Calculated properties

We ran SevenNet-0 (machine-learned potential) on Na₃AgLi₄S₄ (P-43m, #215) and found that its unit cell volume (12 atoms) is 235.1 Å³. When BeAl₂Te₃Se (P1, #1) is calculated with r2SCAN, the unit cell volume is 192.5 Å³, the number of formula units Z is 1 and the volume per atom is 27.50 Å³. When CO₂ (P6₂22, #180) is calculated with MACE-MPA-0 (machine-learned potential), the unit cell volume is 77.60 Å³ and the number of atoms in the cell is 9. When Zr₂CoGe (P2₁/m, #11) is calculated with MS0, the unit cell volume is 140.3 Å³ and the number of atoms in the cell is 8. We ran r2SCAN on Ti2MnFeRh2Al2 (P-4m2) and found that its unit cell volume is 106.5 Å³ and its number of atoms in the cell is 8. We ran HSE06 on Pt2Cu2Zn (R-3m) and found that its unit cell volume (hexagonal axes, 15 atoms) is 207.0 Å³. We ran PET-OMat-S (machine-learned potential) on Ga₅As₃Sb₂ (R3m, #160) and found that its unit cell volume (hexagonal axes) is 788.2 Å³ and its number of formula units Z is 3. When FePtAuCu (I-4m2, #119) is calculated with EAM (force field), the unit cell volume (8 atoms) is 107.4 Å³. When CoNiSn₄ (R-3m, #166) is calculated with PET-OMat-S (machine-learned potential), the unit cell volume (hexagonal axes, 18 atoms) is 362.6 Å³ and the volume per atom is 20.15 Å³. When epsilon-TaN (P-62m, #189) is calculated with PBEsol, the unit cell volume is 67.27 Å³, the number of formula units Z is 3 and the volume per atom is 11.21 Å³. When BaSnF₆ (Fm-3m, #225) is calculated with PBEsol, the unit cell volume is 754.6 Å³, the number of atoms in the cell is 32 and the volume per atom is 23.58 Å³. When Ag2CdSnSe4 (I-42m) is calculated with HISS, the unit cell volume (16 atoms) is 445.9 Å³ and the volume per atom is 27.87 Å³. We ran r2SCAN+rVV10 on Ca₂Bi₂Se₅ (P-3m1, #164) and found that its unit cell volume (9 atoms) is 249.8 Å³. We ran HSE06 on NaAlThO₄ (Pnma, #62) and found that its unit cell volume is 405.7 Å³ and its number of atoms in the cell is 28. We ran SevenNet-0 (machine-learned potential) on Hf₂MoSi₆ (C222, #21) and found that its unit cell volume (Z = 2) is 273.0 Å³ and its volume per atom is 15.16 Å³. When LiReN2 (P63/mmc) is calculated with r2SCAN, the unit cell volume is 73.20 Å³ and the number of formula units Z is 2. When PtRh (P-6m2, #187) is calculated with HISS, the unit cell volume (2 atoms) is 28.90 Å³. We ran r2SCAN on Ca2Cd4Zn3Ga (P-4m2) and found that its unit cell volume (10 atoms) is 221.1 Å³ and its volume per atom is 22.11 Å³. When Al₄In₄Te₂Se₃S₃ (P3m1, #156) is calculated with MACE-MPA-0+D3(BJ) (machine-learned potential), the unit cell volume (16 atoms) is 441.3 Å³ and the volume per atom is 27.58 Å³. We ran MACE-MPA-0+D3(BJ) (machine-learned potential) on La₂SiGeO₇ (Cm, #8) and found that its unit cell volume (22 atoms) is 335.4 Å³. We ran r2SCAN on ScRhGa₅ (P4/mmm, #123) and found that its unit cell volume (7 atoms) is 117.5 Å³. We ran PBE0 on Ba(IO₃)₂·H₂O (C2/c, #15) and found that its unit cell volume is 736.8 Å³, its number of formula units Z is 4 and its volume per atom is 15.35 Å³. We ran r2SCAN on CaSb₂ (P2₁/m, #11) and found that its unit cell volume is 176.7 Å³ and its number of formula units Z is 2. When TiInB (P-6m2, #187) is calculated with r2SCAN, the unit cell volume (Z = 4) is 180.6 Å³.